Calculated properties

We ran MACE-MPA-0 (machine-learned potential) on AsSb [P6₃/mmc, hexagonal] (remark: doubtful: it includes the strain energy of another functional's geometry) and found that its ΔE (vs. C2/m phase) is 112.1 meV atom⁻¹.
When Ba₂RuIrO₆ [R3̄m, rhombohedral] is calculated with r²SCAN, the formation energy relative to the convex hull is 7 meV atom⁻¹, the cohesive energy per atom is 5.39 eV per atom, the mass density is 8.01 g/cm^3 and the E_form (SOC) is -1.947 eV per atom.
When holes in Ga2Se3 [I41md] is calculated with r2SCAN + SOC, the S at carrier concentration 1e+18 cm⁻³ and T = 900 K is 686 μV/K, the S at carrier concentration 1e+19 cm⁻³ and T = 900 K is 489 μV/K, the S at carrier concentration 1e+20 cm⁻³ and T = 900 K is 298 μV/K and the S at carrier concentration 1e+21 cm⁻³ and T = 900 K is 134 μV/K.
When a (001)-oriented surface of Ca₂CdO₃ [Cmcm, orthorhombic] is calculated with r²SCAN, the surface energy γ is 0.67 J/m².
We ran HSE on Co₂NiAl [P4/mmm, tetragonal] (-1% uniaxial strain along [110]) and found that its density of states within about 0.2 eV of the Fermi energy is 0.269 states/eV per atom, its degree of spin polarisation around EF is 2.17 %, its largest on-site spin moment is 1.984 μ_B, its E_strained − E_unstrained is 1.367 meV atom⁻¹ and its σ_uniaxial (tensile > 0) is -3.860 GPa.
We ran HSE on FeCd₂Ag [P4/mmm, tetragonal] (+2% biaxial strain in the (001) plane) and found that its magnetic moment is 0.78 μB/atom.
We ran r²SCAN on Ag₆VF₁₂ [R3̄, rhombohedral] and found that its bulk-to-shear modulus ratio is 9.88, its compressional wave velocity is 3.11 km/s, its shear wave velocity is 0.93 km/s, its average sound speed v_avg is 1.06 km/s, its characteristic Debye temperature Θ is 128 K and its κ_min is 0.46 W/mK.
When the point defect Hᵢ in BaTi₂O₅ [Pnma, orthorhombic] is calculated with r2SCAN with HSE06 band edges, the full width at half maximum of the emission band at 300 K for hole capture at charge 0 is 0.63 eV.
We ran r2SCAN+rVV10 on Y₅SiTe₅ [C2/m, monoclinic] and found that its formation energy from the elements is -1.56 eV per atom.
We ran r²SCAN on Sc6FeSb2 [P-62m] and found that its second-highest principal plasma energy divided by the highest is 0.88, its solar absorptivity of a planar surface is 51 %, its visible light transmittance of a film 10 nm thick is 35 %, its LSPR quality factor −ε′/ε″ (λ = 633 nm) is 0.00, its power reflection coefficient at 633 nm is 45 % and its polarization contrast in reflectance at 633 nm is 5 points.
We ran r2SCAN+rVV10 on BaSr₂CaSb₂O [I4mm, tetragonal] (at 300 K) and found that its single-grain lattice thermal conductivity κl (a axis, 100 nm grain) is 2.1 W/mK, its lattice thermal conductivity along the b axis within a single 100 nm grain is 2.1 W/mK and its c-axis κph within one 100 nm crystallite is 0.64 W/mK.
When Ca6Cu2AuBi3 [Immm] is calculated with PET-OMat-S (machine-learned potential), the B0 is 36 GPa.
When HfNi₉Ge₂ [P4/mmm, tetragonal] is calculated with r²SCAN, the B0 is 208 GPa.
When Sn₂Ge₂SeTe₃ [Pm, monoclinic] (-0.8% uniaxial strain along [010]) is calculated with HSE, the calculated Eg is 0.71 eV.
When cubic RuTe₂ is calculated with r2SCAN + SOC (remark: The undoped crystal's own electrons and holes change the coefficient by 10 μV/K or more up to 10¹⁸ per cm³ at 300 K, up to 10²⁰ at 600 K and up to 10²¹ at 900 K, and the second set's often at heavier doping and lower temperature too. Those values, of which some even have their sign reversed, hang on the gap, and on giving electrons and holes the same relaxation time. r2SCAN usually makes a gap too narrow. HSE06 gives these bands a gap of 0.72 eV), the Seebeck coefficient S of the undoped material at 300 K is -297 μV/K, the Seebeck coefficient S of the undoped material at 600 K is -157 μV/K and the Seebeck coefficient S of the undoped material at 900 K is -119 μV/K.
We ran GGA-PBEsol on CsY2H7 [Cmmm] and found that its formation energy from the elements is -0.41 eV per atom.
When the (001) surface of La3Ni2Si3 [Cmcm] (7.6 Å film) is calculated with r²SCAN, the surface energy γ is 1.33 J/m².
When La₃AsPSe [C2/c, monoclinic] is calculated with r²SCAN, the volume per atom is 28.7 Å³ per atom.
When Au₂ZnIn₃ [Pn3̄m, cubic] is calculated with WC, the density of states within about 0.4 eV of the Fermi energy is 0.351 states/eV per atom.
When p-type conduction in Ti(AsO₄)F [C2/c, monoclinic] is calculated with r2SCAN + SOC, the S at carrier concentration 1e+18 cm⁻³ and T = 900 K is 824 μV/K, the S at carrier concentration 1e+19 cm⁻³ and T = 900 K is 626 μV/K, the S at carrier concentration 1e+20 cm⁻³ and T = 900 K is 428 μV/K and the S at carrier concentration 1e+21 cm⁻³ and T = 900 K is 240 μV/K.
We ran r2SCAN shifted to the HSE06 gap on IrF₄ [P2₁2₁2₁, orthorhombic] and found that its calculated energy difference ΔE (absorption onset minus band gap) is 0.00 eV, its photon energy hν at the 10 per micron onset of direct absorption is 2.30 eV, its direct-transition absorption coefficient α(589 nm) is 0.00 per μm and its theoretical maximum power conversion efficiency of a 0.5 μm thick solar cell from direct absorption is 17.1 %.
We ran rev-vdW-DF2 on Ag₃Al₂GaSe₆ [P31m, trigonal] and found that its harmonic average of the effective mass of holes over crystal directions is 0.476 m0 and its energy relative to the composition-weighted average of AgAlSe₂ and AgGaSe₂ in their P3m1 forms is 1.311 meV atom⁻¹.
We ran r2SCAN+rVV10 on TlSb₃S₅ [P2₁/c, monoclinic] and found that its energy separation ΔE to the next valence band is 0.00 eV.
We ran r2SCAN+DMFT at 600 K on Sr₄Mo₄O₁₁ [P4/mmm, tetragonal] and found that its relative DMFT spectral weight of the magnetic ions at the poorer gap edge (taken as 0 for no gap or a gap set by a wide band) is 0.00 %.
When electrons in C6H5NO7PbS [P-1] is calculated with r2SCAN + SOC (remark: The electrons are so heavy that they may hop rather than move in bands, which the calculation assumes), the maximum S²σ/τ at 300 K is 4.1 ×10¹⁰ W/(m K² s), the maximum S²σ/τ at 600 K is 4.2 ×10¹⁰ W/(m K² s) and the maximum S²σ/τ at 900 K is 4.0 ×10¹⁰ W/(m K² s).
When Bi₂FeO₅ [P2₁, monoclinic] is calculated with r2SCAN+U+rVV10, the mass density is 8.53 g/cm^3 and the total DOS at the Fermi energy is 0.245 per eV per atom.
We ran r2SCAN+U+rVV10 on C₂H₁₄Mn₂N₂O₁₀P₂ [P1, triclinic] and found that its electron m* at 29° relative to [110] is 0.59 m0, its electron m* at 23° relative to [11̄0] is 0.65 m0 and its electron m* at 5° relative to [011] is 1.1 m0.
We ran r²SCAN on HoFeSi [P4/nmm] and found that its mean net atomic charge of Ho from Bader analysis is 1.43 e, its mean net atomic charge of Fe from Bader analysis is 0.03 e and its mean net atomic charge of Si from Bader analysis is -1.46 e.
When Ca2SiSe4 [Pnma] (at 300 K) is calculated with r2SCAN+rVV10, the force from third-order IFCs as % of that from second-order IFCs at classical thermal displacements is 19, the 4ph percentage of the scattering rate of heat-carrying modes is 11 and the Wigner coherence term as a percentage of total κL is 9.
We ran HSE on NaYbMo2O8 [I-4] and found that its calculated Eg is 4.19 eV.
When Cu₆AuZn₂ [C2/m, monoclinic] is calculated with r²SCAN, the elastic tensor component C46 is -1.0 GPa.
When Co₂Mn₃O₈ [Pmn2₁, orthorhombic] is calculated with HSE, the calculated minimum direct band gap is 2.43 eV.